DFT results

Sr2Cu2CoO2S2 in I4/mmm, (101) surface, ending in half a plane of Sr over Cu, from the bulk band edges; DFT (r2SCAN); surface electron affinity: 2.24 eV
CaCuO$_{7}$P$_{2}$ in P2$_{1}$/c, (0 0 1) facet, terminated by half a layer of O, with P, O, O, half a layer of O and Cu beneath, from the bulk band edges; DFT (r2SCAN); surface electron affinity: 7.99 eV
Y3SbO7 in Cmcm, (110) surface, ending in half a plane of O over 2 O and Y, from the bulk band edges; hybrid DFT (HSE06); surface electron affinity: 2.11 eV
matlockite-type gadolinium oxychloride, (0 0 1) facet, Cl-terminated, with Gd beneath, from the bulk band edges; DFT (r2SCAN); surface electron affinity: 3.21 eV
HgCdS2 in R3m, (01-18) surface, ending in CdS (out of HgCdS2) over HgCdS2, from the bulk band edges; hybrid DFT (HSE06); surface electron affinity: 5.45 eV
BiGaTeO6 in P312, (11-20) surface, ending in 2 O over O, from the bulk band edges; hybrid DFT (HSE06); surface electron affinity: 3.98 eV
C$_{8}$H$_{11}$NO$_{7}$ in P$\bar{1}$, (1 0 $\bar{1}$) facet, H$_{2}$O-terminated, with H$_{2}$C$_{2}$O beneath, from the bulk band edges; hybrid DFT (HSE06); surface electron affinity: 3.17 eV
Al(OH)$_{2}$I·2H$_{2}$O in C2/c, (0 1 0) facet, terminated by 2 H, with 2 O beneath, from the bulk band edges; hybrid DFT (HSE06); surface electron affinity: 1.33 eV
OSr$_{2}$Te in Cmcm, (1 1 0) facet, 12.2 Å thin film; DFT (PBEsol); surface electron affinity: 2.60 eV
BiSb$_{2}$ScSe$_{6}$, neutral Se vacancy (site 6 of 6) in a sheet, 20-atom supercell; DFT (LDA) (remark: doubtful); electron affinity: 4.39 eV
CaF$_{5}$Ti in C2/c, (1 1 0) facet, F-terminated, with F and F beneath, from the bulk band edges; r2SCAN+U; surface electron affinity: 4.95 eV
t-selenium, (01$\bar{1}$1) facet, terminated by half a layer of Se, with Se and Se beneath, from the bulk band edges; r2SCAN+rVV10; surface electron affinity: 4.12 eV; vs measured: Se (hexagonal, P3121): surface electron affinity = 4.73 eV
Cr$_{2}$CuO$_{6}$ in P$\bar{1}$, (0 1 0) facet, terminated by half a layer of Cu, with O beneath, from the bulk band edges; DFT (r2SCAN); surface electron affinity: 5.99 eV
As$_{2}$B$_{4}$PSb in Cm, (0 1 0) facet, 8.5 Å thin film; HISS+SOC; surface electron affinity: 4.41 eV
Ba$_{2}$Mg$_{12}$Sn$_{7}$ in P$\bar{3}$, (10$\bar{1}$0) facet, Mg-terminated, with Sn and Ba beneath, from the bulk band edges; DFT (r2SCAN); surface electron affinity: 2.94 eV
NdY3S6 in P21/m, (001) surface, 10.6 Å film; DFT (r2SCAN); surface electron affinity: 4.25 eV
Ag2CO3 in P21/m, (11-1) surface, ending in Ag over 2 O, from the bulk band edges; DFT (r2SCAN); surface electron affinity: 4.39 eV
Cu$_{2}$O$_{5}$Sr$_{3}$ in Immm, (1 1 0) facet, Sr$_{3}$Cu$_{2}$O$_{3}$-terminated, with 2 O beneath, from the bulk band edges; DFT (r2SCAN); surface electron affinity: 2.44 eV
AgNO$_{5}$Te in Pbcn, (1 2 0) facet, terminated by half a layer of Ag$_{2}$O$_{4}$, with O, O, Te, O, N, N, O, Te, O, O, Ag$_{2}$O$_{4}$ and O beneath, from the bulk band edges; hybrid DFT (HSE06); surface electron affinity: 3.36 eV
lithium oxide in Pnma, (0 0 1) facet, 5.8 Å thin film; HSE12s; surface electron affinity: 0.92 eV
rock-salt lead telluride, (2 1 0) facet, PbTe-terminated, with PbTe beneath, from the bulk band edges; r2SCAN+rVV10; surface electron affinity: 3.74 eV; vs measured: PbTe (cubic, Fm-3m): surface electron affinity = 4.6 eV (298 K)
F$_{6}$MgSn$_{2}$ in P2$_{1}$/c, (0 1 1) facet, F-terminated, with Sn beneath, from the bulk band edges; hybrid DFT (HSE06); surface electron affinity: 2.54 eV
Ca2GaRuO6 in P21/c, (10-1) surface, ending in 2 O over O, from the bulk band edges; DFT (r2SCAN); surface electron affinity: 4.69 eV
Sr2GaSbO6 in Fm-3m, (110) surface, ending in half a plane of O over Sr2GaSbO2, from the bulk band edges; hybrid DFT (HSE06); surface electron affinity: 4.90 eV
tin(II) iodide in C2/m, (1 0 0) facet, terminated by half a layer of Sn, with I beneath, from the bulk band edges; hybrid DFT (HSE06); surface electron affinity: 3.38 eV
Mg$_{3}$Nb$_{6}$O$_{11}$ in P$\bar{3}$m1, (10$\bar{1}$0) facet, terminated by half a layer of O, with MgO beneath, from the bulk band edges; DFT (r2SCAN); surface electron affinity: 3.45 eV
C$_{5}$H$_{4}$N$_{2}$O$_{5}$Pb in P2$_{1}$/c, (0 1 1) facet, HO-terminated, with CN (out of C$_{2}$H$_{5}$ON$_{2}$), CH$_{5}$ON (out of C$_{2}$H$_{5}$ON$_{2}$) and C beneath, from the bulk band edges; hybrid DFT (HSE06); surface electron affinity: 3.04 eV
Cu$_{2}$H$_{2}$KO$_{10}$S$_{2}$ in C2/m, (2 0 $\bar{1}$) facet, O-terminated, with SO and H beneath, from the bulk band edges; DFT (r2SCAN); surface electron affinity: 7.62 eV
Ag$_{2}$Ga$_{2}$Se$_{3}$Te in C2, (1 1 0) facet, Se-terminated, with Ga beneath, from the bulk band edges; hybrid DFT (HSE06); surface electron affinity: 4.63 eV
CsLaTe2 in R-3m, (11-20) surface, 9.4 Å film; HSEsol; surface electron affinity: 2.37 eV
B$_{2}$F$_{10}$HPr in P2$_{1}$/m, (1 0 $\bar{1}$) facet, terminated by F (out of 4 F), with F (out of F$_{2}$B), H, FB (out of F$_{2}$B), 3 F (out of 4 F) and FB beneath, from the bulk band edges; hybrid DFT (HSE06) (remark: 4f levels left out); surface electron affinity: 2.18 eV
Ba$_{2}$In$_{5}$P$_{5}$ in Pnma, (0 0 1) facet, InP-terminated, with In and P beneath, from the bulk band edges; hybrid DFT (HSE06); surface electron affinity: 3.50 eV